Computed values

- Cr5Nb2W2O18 (No. 102): r2SCAN+U largest altermagnetic splitting 0.52 eV, mean altermagnetic splitting 0.076 eV, lead of the best altermagnetic order over the best other 1.1 meV per magnetic atom